DFT results

| Compound | Symmetry | System | Functional | Binding energy E_b for E_F = E_v + E_g/2 (positive means attraction) [eV] | Binding energy E_b for n-type limit, E_F = E_c (positive means attraction) [eV] | Binding energy E_b for neutral pair from neutral constituents (positive means attraction) [eV] |
|---|---|---|---|---|---|---|
| monoclinic HfO2 | P21/c | C on O's site next to Ta on Hf's site | HSE06 hybrid DFT | 0.92 | -0.13 | 2.69 |